Calculations on SrFe₂HfO₆ [#155] with PBE (remark: not the ground state) yield a unit cell volume (hexagonal axes) of 332.8 Å³, a number of atoms in the cell of 30 and a volume per atom of 11.09 Å³.

Calculations on Pt₂GaB₂ [#12] with r²SCAN yield a unit cell volume (40 atoms) of 484.8 Å³.

Calculations on M'-thulium tantalate with r²SCAN yield a unit cell volume of 142.1 Å³ and a number of formula units Z of 2.

Calculations on Cu₅Au₂Ga₂ [#2] with r²SCAN yield a unit cell volume of 126.5 Å³ and a number of atoms in the cell of 9.

With r²SCAN, we obtain for MgAl₂TiO₆ [#186] a unit cell volume of 595.2 Å³ and a number of formula units Z of 6.

Calculations on La₅NdAl₆O₁₈ [#150] with r²SCAN yield a unit cell volume of 325.8 Å³, a number of atoms in the cell of 30 and a volume per atom of 10.86 Å³.

Calculations on AgInS2 [Pmn21] with PET-OMat-S (machine-learned potential) yield a unit cell volume of 205.5 Å³ and a number of formula units Z of 2.

With PBEsol, we obtain for HfTi₂TaSi₄ [#47] a unit cell volume (Z = 1) of 122.0 Å³.